Simulation summary

r²SCAN gives intermetallic La<sub>6</sub>Ag<sub>5</sub>Al (space group Cmmm) a mean Bader basin volume V<sub>Bader</sub> of La of 25.1 Å3, a mean Bader basin volume V<sub>Bader</sub> of Ag of 30.5 Å3 and a mean Bader basin volume V<sub>Bader</sub> of Al of 30.6 Å3. r2SCAN+rVV10 gives the lithium scandium neptunium telluride Li<sub>4</sub>Sc<sub>3</sub>NpTe<sub>8</sub> (space group R-3m) a Sc-site V<sub>zz</sub> of -0.43 ×10²¹ V/m², a Sc-site field-gradient asymmetry parameter of 0.31, a Sc quadrupolar coupling constant C<sub>Q</sub> (absolute value) of 2.29 MHz and a highest NQR transition frequency for Sc of 0.485 MHz. r²SCAN gives the barium yttrium scandium oxide Ba<sub>2</sub>YScO<sub>5</sub> (space group Cmc2<sub>1</sub>) a frequency of the most intense IR-active phonon of 270 cm⁻¹, a highest infrared intensity among the vibrational modes of 1062 km/mol, a ΣI_IR of 7392 km/mol and a highest polar longitudinal optical phonon frequency of 639 cm⁻¹. r2SCAN+rVV10 predicts that RbRuH2Cl8 (space group P-1) has a hole effective mass along a direction 18° from [1−10] of 4.0 m_0, a hole effective mass along a direction 19° from [110] of 9.3 m_0 and a hole effective mass m<sub>h</sub>* at 12° from the (001) normal of 31 m_0. r2SCAN with HSE06 band edges predicts that a N dopant on an O site (N<sub>O</sub>) in lithium oxide Li<sub>2</sub>O<sub>2</sub> (space group C2/m) (in equilibrium with the phases into which the crystal would decompose) has an E<sub>form</sub> at the VBM (q = +1) of 2.34 eV, an E<sub>form</sub> at the VBM (q = 0) of 3.63 eV and an E<sub>form</sub> at the VBM (q = -1) of 7.28 eV. r²SCAN gives the tin silicide SnSi<sub>23</sub> (space group Pm-3n) a Sn-5s N(E<sub>F</sub>) per eV per Sn atom of 0.035, a Sn-5p N(E<sub>F</sub>) per eV per Sn atom of 1.45 and a Si-3p N(E<sub>F</sub>) per eV per Si atom of 0.11. r²SCAN predicts that V3S4 (space group P63/m) has a ∂P<sub>a</sub>/∂T at constant strain at 300 K of 1.9 MPa/K, a temperature derivative of thermal pressure in the b direction at 300 K of 1.9 MPa/K and a ∂P<sub>c</sub>/∂T at constant strain at 300 K of 2.2 MPa/K. r²SCAN predicts that Co3Ni (space group I4/mmm) has a volume dependence of the magnetic moment, ∂ln m/∂ln V of 0.44 and a B of 218 GPa.